| crystal | symmetry | case | functional | remark | result |
|---|---|---|---|---|---|
| RbPbNpCl$_6$ | P$\bar{3}$1c | - | r2SCAN+rVV10 | - | formation energy relative to the convex hull 89 meV atom⁻¹; cohesive energy per atom 3.91 eV atom⁻¹; crystal density 3.95 g cm⁻³; SOC-corrected formation energy -1.954 eV atom⁻¹ |
| CuSb$_2$F$_{12}$ | P$\bar{1}$ | - | r2SCAN+rVV10 | - | high-frequency edge of the phonon DOS 722 1/cm; frequency of the highest longitudinal optical (LO) mode at the Γ point 722 1/cm; phonon band centre 308 1/cm; Θ$_D$ from the first moment of the phonon DOS 591 K; width of the widest forbidden frequency range between phonon bands 47 1/cm; zero-point energy correction 57.3 meV atom⁻¹ |
| Cu2InGaS4 | I-4 | - | r2SCAN | - | mean atomic volume 19.9 Å^3/atom |
| Cs2CaCoCl6 | Fm-3m | - | HSE06 | - | maximum magnitude of the atomic-sphere moment μ(Co) 2.71 Bohr magnetons |
| FeNbO$_4$ | I$\bar{4}$m2 | - | r2SCAN+U | - | spacing between the uppermost valence band and the next one of like spin 0.35 eV |
| AgSnSe$_2$ | R$\bar{3}$m | - | r2SCAN | - | reflectance (λ = 450 nm) 36 %; reflectance (λ = 550 nm) 47 %; reflectance (λ = 633 nm) 49 %; reflectance (λ = 650 nm) 48 % |
| Ge$_2$S$_3$Br$_2$ | P$\bar{1}$ | - | r2SCAN+rVV10 shifted to the HSE06 gap | - | lowest photon energy with direct absorption coefficient α$_{dir}$ ≥ 1 μm⁻¹ 3.79 eV; calculated E$_{onset}$ − E$_g$ 0.19 eV; lowest photon energy with direct absorption coefficient α$_{dir}$ ≥ 10 μm⁻¹ 4.48 eV; direct optical absorption coefficient α at λ = 589 nm 0.00 per μm; ideal solar conversion efficiency of a 0.5 micron thick PV cell without phonon-assisted absorption 0.3 % |
| Ga$_2$GeO$_5$ | Pnnm | inner-shell 3d5/2 electrons of Ge atoms | HSE06 | - | core-level-to-VBM binding energy difference 28.54 eV |
| VFeRh$_4$Zn$_2$ | P4/mmm | - | r2SCAN with spin–orbit coupling | - | spin magnetization 0.55 T |
| η-Mn$_3$N$_2$ | - | - | r2SCAN with spin–orbit coupling | - | N orbital moment for magnetization along the c axis -0.003 Bohr magnetons; N orbital magnetic moment (spin quantization axis along a) 0.000 Bohr magnetons |
| LuCoI | P$\bar{3}$m1 | - | r2SCAN+rVV10 | - | calculated bandgap 0.00 eV |
| Ge | P4$_2$/mnm | - | HSE06 | - | calculated smallest direct gap 1.588 eV |
| Sc$_2$Pd$_2$Al$_3$ | C2/m | - | r2SCAN | - | small-sphere absorption in water over the 400–700 nm range 22 μm²/μm³; small-sphere absorption in water over the 700–1350 nm range 5.3 μm²/μm³ |
| MgCdZn2Se4 | I-42m | Tm on Cd's site | HSE06 | 4f levels left out | E(+/0) - E$_{VBM}$ 2.40 eV; E$_{CBM}$ - E(+/0) 0.03 eV |
| BaV$_2$TeO$_8$ | P2$_1$/c | $\mathrm{F_{O}}$ defect, Wyck. 4e, frac. coords [0.37, 0.54, 0.95] | r2SCAN with HSE06 band edges | - | no. of unpaired electrons for defect charge +1 0.00; no. of unpaired electrons for defect charge 0 1 |
| FrCdSbTe$_3$ | P2$_1$/m | - | r2SCAN+rVV10 | - | EFG V$_{zz}$ (Fr) -8.84 ×10²¹ V/m²; EFG asymmetry (Fr) 0.69; EFG V$_{zz}$ (Cd) -2.51 ×10²¹ V/m²; EFG asymmetry (Cd) 0.46; EFG V$_{zz}$ (Sb) -7.93 ×10²¹ V/m²; EFG asymmetry (Sb) 0.13 |
| FeGeSbO$_6$ | P$\bar{3}$1c | - | r2SCAN+U | - | modulus of elasticity in shear 104 GPa; E-modulus 264 GPa |
| La$_2$Pt$_4$Ga$_3$ | Cmce | - | r2SCAN | - | bulk modulus 123 GPa |
| Zn2MnWS6 | P1 | - | r2SCAN+rVV10 | - | E$_{form}$ -0.84 eV atom⁻¹ |
| Ba$_2$EuCl$_7$ | P2$_1$/c | - | r2SCAN+rVV10 | - | formation energy relative to the convex hull 21 meV atom⁻¹; cohesive energy per atom 4.38 eV atom⁻¹; crystal density 4.02 g cm⁻³ |
| jeppeite (K$_2$Ti$_6$O$_{13}$) | - | at T = 600 K | r2SCAN | - | lattice thermal conductivity 2.6 W/m-K; lattice thermal conductivity without isotope scattering 2.6 W/m-K; κ$_{ph}$ with boundary scattering for 100 nm grains 2.3 W/m-K; phonon thermal diffusivity D$_{ph}$ 0.86 mm²/s; constant-volume volumetric heat capacity ρc_v 3.01 MJ/(m³ K); C$_v$-weighted anharmonic phonon linewidth as % of frequency 6.6 |
| CsVS$_2$O$_8$ | P$\bar{3}$ | - | HISS | doubtful | calculated maximum gap around the Fermi energy 4.652 eV |
| Nb$_3$SBr$_3$Cl$_4$ | P3m1 | - | r2SCAN+rVV10 | - | E$_{form}$ -1.44 eV atom⁻¹ |
| BaSeCl | Immm | - | r2SCAN+rVV10 | - | EFG V$_{zz}$ (Cl) -0.71 ×10²¹ V/m²; EFG asymmetry (Cl) 0.68; abs(C$_Q$) for Cl 1.40 MHz; position of the highest-frequency peak in the chlorine NQR spectrum 0.750 MHz |